First-principles data

* La$_{2}$MgRh$_{3}$Ga$_{4}$ (space group P$\bar{4}$m2): DFT-r2SCAN imaginary part of the interband dielectric function at 0.5 eV 98, imaginary part of the interband dielectric function at 0.75 eV 55, imaginary part of the interband dielectric function at 1 eV 38, imaginary part of the interband dielectric function at 1.25 eV 27, imaginary part of the interband dielectric function at 1.5 eV 20, imaginary part of the interband dielectric function at 2 eV 15
* MgHf$_{4}$Zr$_{5}$ (space group P4/mmm): DFT-r2SCAN imaginary part of the interband dielectric function at 0.5 eV 77, imaginary part of the interband dielectric function at 0.75 eV 43, imaginary part of the interband dielectric function at 1 eV 37, imaginary part of the interband dielectric function at 1.25 eV 31, imaginary part of the interband dielectric function at 1.5 eV 27, imaginary part of the interband dielectric function at 2 eV 19
* ZrAu$_{5}$ (space group P$\bar{6}$2m): DFT-r2SCAN imaginary part of the interband dielectric function at 3 eV 17, imaginary part of the interband dielectric function at 5 eV 9.9
* MgCu$_{2}$In (space group Fm$\bar{3}$m): DFT-r2SCAN imaginary part of the interband dielectric function at 0.5 eV 27, imaginary part of the interband dielectric function at 0.75 eV 13, imaginary part of the interband dielectric function at 1 eV 4.7, imaginary part of the interband dielectric function at 1.25 eV 4.4, imaginary part of the interband dielectric function at 1.5 eV 5.6, imaginary part of the interband dielectric function at 2 eV 35
* Sc$_{3}$Te$_{2}$Se$_{2}$ (space group C2/m): r²SCAN+rVV10 imaginary part of the interband dielectric function at 0.5 eV 8.9, imaginary part of the interband dielectric function at 0.75 eV 4.7, imaginary part of the interband dielectric function at 1 eV 2.0, imaginary part of the interband dielectric function at 1.25 eV 1.4, imaginary part of the interband dielectric function at 1.5 eV 1.2, imaginary part of the interband dielectric function at 2 eV 4.0
* TiTa2Ru5B2 (space group P4/mbm): DFT-r2SCAN imaginary part of the interband dielectric function at 0.5 eV 38, imaginary part of the interband dielectric function at 0.75 eV 14, imaginary part of the interband dielectric function at 1 eV 6.7, imaginary part of the interband dielectric function at 1.25 eV 10, imaginary part of the interband dielectric function at 1.5 eV 16, imaginary part of the interband dielectric function at 2 eV 29
* CrAl$_{2}$ (space group Cmcm): DFT-r2SCAN imaginary part of the interband dielectric function at 0.5 eV 14, imaginary part of the interband dielectric function at 0.75 eV 20, imaginary part of the interband dielectric function at 1 eV 22, imaginary part of the interband dielectric function at 1.25 eV 25, imaginary part of the interband dielectric function at 1.5 eV 27, imaginary part of the interband dielectric function at 2 eV 23
* Ti$_{5}$CoNi$_{4}$ (space group P4/mmm): DFT-r2SCAN imaginary part of the interband dielectric function at 0.5 eV 68, imaginary part of the interband dielectric function at 0.75 eV 43, imaginary part of the interband dielectric function at 1 eV 29, imaginary part of the interband dielectric function at 1.25 eV 20, imaginary part of the interband dielectric function at 1.5 eV 14, imaginary part of the interband dielectric function at 2 eV 11
* Mo$_{2}$Pd$_{3}$Pt$_{4}$ (space group C2/m): DFT-r2SCAN imaginary part of the interband dielectric function at 3 eV 25, imaginary part of the interband dielectric function at 5 eV 6.3
* MgMnZn4 (space group F-43m): DFT-r2SCAN imaginary part of the interband dielectric function at 3 eV 16, imaginary part of the interband dielectric function at 5 eV 4.6
* Li$_{4}$CaIn$_{8}$ (space group I4/mmm): DFT-r2SCAN imaginary part of the interband dielectric function at 3 eV 11, imaginary part of the interband dielectric function at 5 eV 2.6
* FeCo$_{2}$Ni (space group I$\bar{4}$m2): DFT-r2SCAN imaginary part of the interband dielectric function at 0.5 eV 42, imaginary part of the interband dielectric function at 0.75 eV 28, imaginary part of the interband dielectric function at 1 eV 25, imaginary part of the interband dielectric function at 1.25 eV 24, imaginary part of the interband dielectric function at 1.5 eV 25, imaginary part of the interband dielectric function at 2 eV 25
* Pd6Ga2B (space group Fm-3m): DFT-r2SCAN imaginary part of the interband dielectric function at 0.5 eV 14, imaginary part of the interband dielectric function at 0.75 eV 11, imaginary part of the interband dielectric function at 1 eV 20, imaginary part of the interband dielectric function at 1.25 eV 49, imaginary part of the interband dielectric function at 1.5 eV 53, imaginary part of the interband dielectric function at 2 eV 26
* Mg3Pt4In4 (space group Immm): DFT-r2SCAN imaginary part of the interband dielectric function at 3 eV 8.9, imaginary part of the interband dielectric function at 5 eV 6.0
* Ca$_{3}$Pd$_{4}$Al$_{2}$ (space group C2/m): DFT-r2SCAN imaginary part of the interband dielectric function at 3 eV 5.9, imaginary part of the interband dielectric function at 5 eV 4.2
* Ba$_{2}$Mg$_{5}$Zn$_{4}$ (space group C2/m): DFT-r2SCAN imaginary part of the interband dielectric function at 3 eV 7.4, imaginary part of the interband dielectric function at 5 eV 2.6
* Sc2ZnGa8 (space group P4/mmm): DFT-r2SCAN imaginary part of the interband dielectric function at 0.5 eV 133, imaginary part of the interband dielectric function at 0.75 eV 66, imaginary part of the interband dielectric function at 1 eV 53, imaginary part of the interband dielectric function at 1.25 eV 49, imaginary part of the interband dielectric function at 1.5 eV 39, imaginary part of the interband dielectric function at 2 eV 32
* Sc$_{6}$CuAg$_{5}$ (space group Immm): DFT-r2SCAN imaginary part of the interband dielectric function at 0.5 eV 71, imaginary part of the interband dielectric function at 0.75 eV 19, imaginary part of the interband dielectric function at 1 eV 7.8, imaginary part of the interband dielectric function at 1.25 eV 7.9, imaginary part of the interband dielectric function at 1.5 eV 7.0, imaginary part of the interband dielectric function at 2 eV 6.1
* VMoB$_{2}$ (space group Amm2): DFT-r2SCAN imaginary part of the interband dielectric function at 0.5 eV 58, imaginary part of the interband dielectric function at 0.75 eV 40, imaginary part of the interband dielectric function at 1 eV 30, imaginary part of the interband dielectric function at 1.25 eV 32, imaginary part of the interband dielectric function at 1.5 eV 25, imaginary part of the interband dielectric function at 2 eV 20
* Sr$_{2}$Zn$_{4}$In$_{3}$Al (space group P$\bar{4}$m2): DFT-r2SCAN imaginary part of the interband dielectric function at 0.5 eV 33, imaginary part of the interband dielectric function at 0.75 eV 26, imaginary part of the interband dielectric function at 1 eV 18, imaginary part of the interband dielectric function at 1.25 eV 15, imaginary part of the interband dielectric function at 1.5 eV 16, imaginary part of the interband dielectric function at 2 eV 22
* ZrFe3Ge2 (space group P63/mmc): DFT-r2SCAN imaginary part of the interband dielectric function at 0.5 eV 75, imaginary part of the interband dielectric function at 0.75 eV 48, imaginary part of the interband dielectric function at 1 eV 29, imaginary part of the interband dielectric function at 1.25 eV 28, imaginary part of the interband dielectric function at 1.5 eV 29, imaginary part of the interband dielectric function at 2 eV 20
* NbW$_{4}$Mo (space group C2/m): DFT-r2SCAN imaginary part of the interband dielectric function at 3 eV 22, imaginary part of the interband dielectric function at 5 eV 23
* Ti4Nb4Ru (space group Fmmm): DFT-r2SCAN imaginary part of the interband dielectric function at 3 eV 20, imaginary part of the interband dielectric function at 5 eV 13
* IrPdSb$_{4}$ (space group P2$_{1}$/c): DFT-r2SCAN imaginary part of the interband dielectric function at 0.5 eV 53, imaginary part of the interband dielectric function at 0.75 eV 22, imaginary part of the interband dielectric function at 1 eV 18, imaginary part of the interband dielectric function at 1.25 eV 22, imaginary part of the interband dielectric function at 1.5 eV 23, imaginary part of the interband dielectric function at 2 eV 30
* SrCaMg (space group I4mm): DFT-r2SCAN imaginary part of the interband dielectric function at 3 eV 3.9, imaginary part of the interband dielectric function at 5 eV 2.1
* Pd$_{3}$Cu$_{2}$Au$_{8}$ (space group P2/m): DFT-r2SCAN imaginary part of the interband dielectric function at 0.5 eV 107, imaginary part of the interband dielectric function at 0.75 eV 49, imaginary part of the interband dielectric function at 1 eV 29, imaginary part of the interband dielectric function at 1.25 eV 22, imaginary part of the interband dielectric function at 1.5 eV 18, imaginary part of the interband dielectric function at 2 eV 14
* V$_{6}$Ga$_{2}$Al (space group P$\bar{1}$): DFT-r2SCAN imaginary part of the interband dielectric function at 3 eV 22, imaginary part of the interband dielectric function at 5 eV 8.7
* HfTiC (space group Pmmn): DFT-r2SCAN imaginary part of the interband dielectric function at 0.5 eV 39, imaginary part of the interband dielectric function at 0.75 eV 33, imaginary part of the interband dielectric function at 1 eV 25, imaginary part of the interband dielectric function at 1.25 eV 22, imaginary part of the interband dielectric function at 1.5 eV 20, imaginary part of the interband dielectric function at 2 eV 14
* ordered Mg$_{0.5}$Zn$_{0.5}$Cu$_{2}$ (space group F$\bar{4}$3m): DFT-r2SCAN imaginary part of the interband dielectric function at 3 eV 7.5, imaginary part of the interband dielectric function at 5 eV 5.0
* Pd4InBi (space group C2/m): DFT-r2SCAN imaginary part of the interband dielectric function at 0.5 eV 64, imaginary part of the interband dielectric function at 0.75 eV 47, imaginary part of the interband dielectric function at 1 eV 36, imaginary part of the interband dielectric function at 1.25 eV 30, imaginary part of the interband dielectric function at 1.5 eV 25, imaginary part of the interband dielectric function at 2 eV 15
* TmScIn$_{2}$Te$_{4}$ (space group P2/m): r²SCAN+rVV10 imaginary part of the interband dielectric function at 0.5 eV 0.11, imaginary part of the interband dielectric function at 0.75 eV 0.22, imaginary part of the interband dielectric function at 1 eV 0.45, imaginary part of the interband dielectric function at 1.25 eV 0.95, imaginary part of the interband dielectric function at 1.5 eV 2.8, imaginary part of the interband dielectric function at 2 eV 5.1
* Sc$_{2}$ZrNi$_{2}$ (space group P4/mbm): DFT-r2SCAN imaginary part of the interband dielectric function at 0.5 eV 58, imaginary part of the interband dielectric function at 0.75 eV 40, imaginary part of the interband dielectric function at 1 eV 33, imaginary part of the interband dielectric function at 1.25 eV 28, imaginary part of the interband dielectric function at 1.5 eV 27, imaginary part of the interband dielectric function at 2 eV 20